First-principles data

Mg2Au8Sn in Immm by r2SCAN -> E above hull 73 meV/atom, cohesive energy (E_coh) 3.35 eV atom⁻¹, Fermi-level density of states 0.29 per eV per atom, unenhanced Sommerfeld coefficient γ 7.5 mJ/(mol K²), mass per unit volume 14.31 g cm⁻³, formation energy with SOC -0.251 eV atom⁻¹
Hf9Mo4Ge in P63/mmc by r2SCAN -> E above hull 0.0 meV/atom, cohesive energy (E_coh) 6.21 eV atom⁻¹, Fermi-level density of states 0.57 per eV per atom, unenhanced Sommerfeld coefficient γ 18.9 mJ/(mol K²), mass per unit volume 12.18 g cm⁻³, formation energy with SOC -0.233 eV atom⁻¹
MgRhIrGa in F-43m, no. 216 by r2SCAN -> E above hull 2 meV/atom, cohesive energy (E_coh) 4.90 eV atom⁻¹, Fermi-level density of states 0.25 per eV per atom, unenhanced Sommerfeld coefficient γ 2.36 mJ/(mol K²), mass per unit volume 11.57 g cm⁻³, formation energy with SOC -0.608 eV atom⁻¹
KPbCo2Br8 in R-3 by r2SCAN+U+rVV10 -> E above hull 110 meV/atom, Fermi-level density of states 0.61 per eV per atom, unenhanced Sommerfeld coefficient γ 17.4 mJ/(mol K²), mass per unit volume 4.44 g cm⁻³, formation energy with SOC -0.816 eV atom⁻¹
Ni5Ge2 in P63cm by r2SCAN -> E above hull 15 meV/atom, cohesive energy (E_coh) 4.67 eV atom⁻¹, Fermi-level density of states 0.59 per eV per atom, unenhanced Sommerfeld coefficient γ 9.80 mJ/(mol K²), mass per unit volume 9.06 g cm⁻³
Y2Ir3PtGe4 in P-4m2 by r2SCAN -> E above hull 34 meV/atom, cohesive energy (E_coh) 5.93 eV atom⁻¹, Fermi-level density of states 0.34 per eV per atom, unenhanced Sommerfeld coefficient γ 8.0 mJ/(mol K²), mass per unit volume 11.55 g cm⁻³, formation energy with SOC -0.831 eV atom⁻¹
Ni6GaSe2 in I4mm, no. 107 by r2SCAN -> E above hull 51 meV/atom, cohesive energy (E_coh) 4.25 eV atom⁻¹, Fermi-level density of states 0.53 per eV per atom, unenhanced Sommerfeld coefficient γ 11.25 mJ/(mol K²), mass per unit volume 8.18 g cm⁻³
BaYNiO4 in I4mm, no. 107 by r2SCAN+U -> E above hull 122 meV/atom, Fermi-level density of states 0.15 per eV per atom, unenhanced Sommerfeld coefficient γ 2.45 mJ/(mol K²), mass per unit volume 6.28 g cm⁻³
Y2ScMg in Imm2 by r2SCAN -> E above hull 52 meV/atom, cohesive energy (E_coh) 3.50 eV atom⁻¹, Fermi-level density of states 1.10 per eV per atom, unenhanced Sommerfeld coefficient γ 10.40 mJ/(mol K²), mass per unit volume 3.62 g cm⁻³
Ba6PdCu in P-31c, no. 163 by r2SCAN -> E above hull 30 meV/atom, cohesive energy (E_coh) 2.68 eV atom⁻¹, Fermi-level density of states 0.71 per eV per atom, unenhanced Sommerfeld coefficient γ 13.44 mJ/(mol K²), mass per unit volume 3.98 g cm⁻³
Mg7Zn2Ga2 in C2/m, no. 12 by r2SCAN -> E above hull 67 meV/atom, cohesive energy (E_coh) 1.94 eV atom⁻¹, Fermi-level density of states 0.34 per eV per atom, unenhanced Sommerfeld coefficient γ 8.8 mJ/(mol K²), mass per unit volume 3.41 g cm⁻³
AgCuSe2 in C2/m by r2SCAN -> E above hull 12 meV/atom, cohesive energy (E_coh) 3.10 eV atom⁻¹, Fermi-level density of states 0.24 per eV per atom, unenhanced Sommerfeld coefficient γ 2.20 mJ/(mol K²), mass per unit volume 6.61 g cm⁻³
Ti3Ni2 in Pmmm, no. 47 by r2SCAN -> E above hull 52 meV/atom, cohesive energy (E_coh) 4.95 eV atom⁻¹, Fermi-level density of states 0.97 per eV per atom, unenhanced Sommerfeld coefficient γ 11.45 mJ/(mol K²), mass per unit volume 6.15 g cm⁻³
CaPt4Ge2 in P42/mnm by r2SCAN -> E above hull 12 meV/atom, cohesive energy (E_coh) 5.38 eV atom⁻¹, Fermi-level density of states 0.43 per eV per atom, unenhanced Sommerfeld coefficient γ 7.07 mJ/(mol K²), mass per unit volume 13.28 g cm⁻³, formation energy with SOC -0.701 eV atom⁻¹
MgNiRh2N in P4/mmm by r2SCAN -> E above hull 99 meV/atom, cohesive energy (E_coh) 4.62 eV atom⁻¹, Fermi-level density of states 0.61 per eV per atom, unenhanced Sommerfeld coefficient γ 7.15 mJ/(mol K²), mass per unit volume 8.15 g cm⁻³
LuCoSn in Pnma, no. 62 by r2SCAN -> E above hull 5 meV/atom, cohesive energy (E_coh) 4.55 eV atom⁻¹, Fermi-level density of states 0.57 per eV per atom, unenhanced Sommerfeld coefficient γ 4.02 mJ/(mol K²), mass per unit volume 9.84 g cm⁻³, formation energy with SOC -0.450 eV atom⁻¹